Calculated properties

crystal & space group & system & experiment & method & remark & result \\
\hline
monoclinic DyK2TbTe4 & #10 & - & - & r2SCAN+rVV10 & 4f levels left out & energy above the hull (EAH) 0.0 meV per atom; ρ 5.41 g/cc; formation enthalpy with spin-orbit coupling -1.645 eV per atom \\
monoclinic BiCaO3 (010) surface & #14 & slab thickness = 9.0 Å & - & HSE & - & calculated bandgap 2.03 eV \\
CuPt2O3 & Cccm & (011) surface & - & r2SCAN+rVV10 & may be polar & surface energy 1.84 J/m^2 \\
tetragonal Au2MgZn & #123 & - & - & r²SCAN & - & Fermi-level density of states 0.23 per eV per atom \\
trigonal Mo2S8TiV & #156 & Se_S defect (site 2 of 8), on 1 of 24 sublattice sites & - & r2SCAN+D3(BJ) & - & substitution energy E_sub 0.51 eV \\
BaSe2S & P-421m & -3% uniaxial strain along [100] & - & HISS & - & calculated minimum direct band gap 2.299 eV \\
Na6U2Mo4O21 & P-1 & - & - & r²SCAN & - & 11 component of the elastic stiffness tensor in Voigt notation 68.3 GPa; 12 component of the elastic stiffness tensor in Voigt notation 26.4 GPa; 13 component of the elastic stiffness tensor in Voigt notation 33.0 GPa; 22 component of the elastic stiffness tensor in Voigt notation 61.5 GPa; 23 component of the elastic stiffness tensor in Voigt notation 34.8 GPa; 33 component of the elastic stiffness tensor in Voigt notation 84.2 GPa \\
tetragonal HgNa6Te3 & #139 & - & - & r2SCAN+rVV10 & - & ρ 4.02 g/cc; ΔE vs. competing phases 34 meV per atom; cohesion energy 2.47 eV per atom \\
rhombohedral CKO3 & #167 & - & - & r²SCAN & - & E_f -1.44 eV per atom \\
RhGe/ZnTe(001) interface & - & - & - & r2SCAN with HSE06 band edges & this method failed a lab check: a barrier's change between two contacts on one III–V crystal; this method failed a lab check: a barrier's change between two nitrides or other such compounds on Si or Ge & electron Schottky barrier 1.46 eV; hole Schottky barrier 0.50 eV \\
tetragonal Al4AsGaP4 & #82 & neutral Vac_Ga defect, periodic cell with 40 atoms & - & HSE & - & average nearest-neighbor outward relaxation at the defect site 0.018 Å; maximum atomic displacement in the host lattice 0.037 Å \\
cubic AsGa & - & Ge_As defect & AsGa (zincblende, F-43m): defect level above the valence band = 0.0404 eV (for Ge, acceptor, As site), defect level above the valence band = 0.0404 eV (for Ge, acceptor) & r2SCAN with HSE06 band edges & - & (1−/0) thermodynamic transition level above the valence band edge 0.12 eV; (1−/0) thermodynamic transition level below the conduction band edge 1.23 eV \\
hexagonal AsBa3N & #194 & - & - & HSE06+SOC & - & undoped Seebeck coefficient at 900 K -53 uV/K \\
BaZnGa2Sn & Imm2 & - & - & r²SCAN & - & perceptual lightness L* 80; CIE a* 1; b* -3; CIELAB chroma C* 3 \\
cubic Ca2MnO6Zr & #225 & - & - & vdW-DF & not the ground state; doubtful: it includes the strain energy of another functional's geometry & E_f -2.95 eV per atom \\
orthorhombic O7Pm2Zr2 & #40 & - & - & HSE & 4f levels left out & calculated minimum direct band gap 5.46 eV \\
triclinic C6H5BKN3 & #2 & - & - & r2SCAN+rVV10 & - & bulk modulus B 10 GPa \\
monoclinic C5H12N2O3 & #13 & - & - & r2SCAN+rVV10 shifted to the HSE06 gap & - & RI at 589 nm (39° from the c axis) 1.53; refractive index at 589 nm in a direction 32° from the a axis 1.58; refractive index along the b axis at 589 nm 1.61 \\
cubic Dy2O3 & #206 & Ru_i defect & - & HSE & further charges may be stable; 4f levels left out & (3+/4+) thermodynamic transition level above the valence band edge 0.52 eV; (3+/4+) thermodynamic transition level below the conduction band edge 4.97 eV; (2+/3+) thermodynamic transition level above the valence band edge 1.46 eV; (2+/3+) thermodynamic transition level below the conduction band edge 4.02 eV; (1+/2+) thermodynamic transition level above the valence band edge 3.61 eV; (1+/2+) thermodynamic transition level below the conduction band edge 1.88 eV \\
rhombohedral Br8MgMn3 & #166 & - & - & HSE & - & maximum absolute site-projected moment within Mn spheres 4.57 μ_B \\
WSe2(0001) [P63/mmc] deposited on CsAu(110) [Pm-3m] & - & - & - & r2SCAN+rVV10 & - & separation work 0.38 J/m^2; minimum interfacial distance 3.46 Å; dipole-induced potential shift at the interface 0.72 eV \\
monoclinic O4PtSi2 & #14 & - & - & r2SCAN+rVV10 & - & lattice parameter a 4.672 Å; unit-cell parameter b 5.682 Å; cell parameter along the c axis 6.216 Å; ρ 7.126 g/cc; average distance from each atom to its closest neighbor 1.797 Å; angle between the a and c axes of the conventional cell 117.1 deg \\
SiSe2(010) [Ibam] deposited on HfS2(0001) [P-3m1] & - & - & - & r2SCAN+rVV10 & - & separation work 0.179 J/m^2; minimum interfacial distance 3.57 Å; dipole-induced potential shift at the interface -0.119 eV \\
monoclinic As2Se3 & #12 & As_Se defect, 4i position, fractional coordinates 0.27, 0, 0.33 & - & HSE & further charges may be stable & (1−/1+) thermodynamic transition level above the valence band edge 0.37 eV; (1−/1+) thermodynamic transition level below the conduction band edge 0.63 eV \\
trigonal CsKO3Se & #164 & - & - & r²SCAN & - & 2p-projected electron count per O site in the occupied bands 5.0; DOS-weighted average of E − E_VBM over occupied O 2p states -1.98 eV \\
monoclinic CoFe2Ni (113) surface & #10 & - & - & r²SCAN & - & work function Φ 4.79 eV \\
cubic AlCo7 & #225 & Ga_Co defect (next to 12 Co), on 1 of 28 sublattice sites & - & GGA-PBEsol & - & substitution energy E_sub -0.56 eV \\
tetragonal MgSc4Se5 & #87 & - & - & r²SCAN & - & 11 component of the elastic stiffness tensor in Voigt notation 156 GPa; 12 component of the elastic stiffness tensor in Voigt notation 52.7 GPa; 13 component of the elastic stiffness tensor in Voigt notation 37.4 GPa; 33 component of the elastic stiffness tensor in Voigt notation 178 GPa; 44 component of the elastic stiffness tensor in Voigt notation 30.9 GPa; 66 component of the elastic stiffness tensor in Voigt notation 37.9 GPa \\
tetragonal Ga3InPd12 & #123 & - & - & r²SCAN & - & perceptual lightness L* 85; CIE a* -2; b* 5; CIELAB chroma C* 6 \\
hexagonal AgLaMg & #189 & spin-orbit: if heavy & - & r²SCAN & - & ω_log 8.6 meV; clean-limit London penetration depth (r2SCAN, with any spin-orbit correction) 81 nm; coherence length ξ of the defect-free superconductor from r2SCAN, with any correction for spin-orbit interaction 116 nm; r2SCAN pairing gap variation over the Fermi surface, with spin-orbit correction if any 22 %; λ⟨ω²⟩ (r2SCAN, with any SOC correction) 87 meV² \\
orthorhombic Al3CaGe2La2Pt & #38 & - & - & r²SCAN & - & unscreened Drude plasma frequency ħω_p 2.54 eV; lowest unscreened intraband plasma energy over electric-field directions 2.32 eV; energy of the lowest plasmon mode 13.87 eV; absorptance averaged over the solar spectrum in the opaque limit 48 %; T_vis of a 10 nm film 19 %; width of the hyperbolic region 0.00 eV \\
orthorhombic Ba3InP3 & #64 & - & - & r²SCAN & - & volume per atom 32.6 Å³ per atom \\